Calculated properties

According to r2SCAN meta-GGA, EuMn2P2 [P-3m1] has an electronic density of states at the Fermi level N(EF) of 0.43 per eV per atom.
According to r2SCAN meta-GGA, Ca7SnGe2N2 [Cmmm] has an electronic density of states at the Fermi level N(EF) of 0.19 per eV per atom.
According to r2SCAN meta-GGA, TiNiZn3 [Pm-3m] has an electronic density of states at the Fermi level N(EF) of 0.39 per eV per atom.
According to r2SCAN meta-GGA, U2IrC2 [I4/mmm] has an electronic density of states at the Fermi level N(EF) of 0.67 per eV per atom.